DFT results

Within r2SCAN meta-GGA, intermetallic NbRe2 (space group P-3m1) is found to have an in-plane ρ0 × λ (⊥ c) of 5.628 10⁻¹⁶ Ω m², a product of resistivity and electron mean free path along the c direction of 5.848 10⁻¹⁶ Ω m², a VRH Poisson's ratio of 0.302, a vL (polycrystal) of 5.501 km s⁻¹, a polycrystalline transverse sound velocity of 2.931 km s⁻¹ and a Debye temperature from elastic constants of 389.6 K.
Within r2SCAN meta-GGA, Cu3Au-type Cu3Pt (+0.75% equibiaxial strain in (111)) is found to have an in-plane ρ0 × λ (⊥ c) of 9.309 10⁻¹⁶ Ω m², a product of resistivity and electron mean free path along the c direction of 8.088 10⁻¹⁶ Ω m², an E(ε) − E(0) of 1.304 meV atom⁻¹ and an average of the two in-plane principal stresses (tension taken as positive) of 2.228 GPa.
Within DFT (PBEsol), β-Sn (space group I41/amd) (-1.6% biaxial strain in the (001) plane) is found to have an in-plane ρ0 × λ (⊥ c) of 7.989 10⁻¹⁶ Ω m², a product of resistivity and electron mean free path along the c direction of 9.233 10⁻¹⁶ Ω m², an E(ε) − E(0) of 5.663 meV atom⁻¹ and an average of the two in-plane principal stresses (tension taken as positive) of -2.297 GPa.
Within DFT (PBEsol), Ag2YB2C (space group I4/mmm) is found to have an in-plane ρ0 × λ (⊥ c) of 13.67 10⁻¹⁶ Ω m², a product of resistivity and electron mean free path along the c direction of 16.79 10⁻¹⁶ Ω m², a VRH Poisson's ratio of 0.340, a vL (polycrystal) of 5.614 km s⁻¹, a polycrystalline transverse sound velocity of 2.768 km s⁻¹ and a Debye temperature from elastic constants of 389.9 K.
Pt2Si (space group I4/mmm) was studied in DFT (PBEsol), where its in-plane ρ0 × λ (⊥ c) equals 17.46 10⁻¹⁶ Ω m² and its product of resistivity and electron mean free path along the c direction equals 6.243 10⁻¹⁶ Ω m².
Within DFT (PBEsol), intermetallic InAuPdCu (space group P3m1) (cell parameters taken from InAuPdSn) is found to have an in-plane ρ0 × λ (⊥ c) of 13.16 10⁻¹⁶ Ω m² and a product of resistivity and electron mean free path along the c direction of 13.11 10⁻¹⁶ Ω m².
Within r2SCAN meta-GGA, the zirconium titanium carbide ZrTiC (space group R3m) is found to have an in-plane ρ0 × λ (⊥ c) of 12.05 10⁻¹⁶ Ω m² and a product of resistivity and electron mean free path along the c direction of 21.05 10⁻¹⁶ Ω m².
the molybdenum antimonide MoSb (space group P-6m2) was studied in DFT (PBEsol), where its in-plane ρ0 × λ (⊥ c) equals 14.70 10⁻¹⁶ Ω m² and its product of resistivity and electron mean free path along the c direction equals 13.72 10⁻¹⁶ Ω m².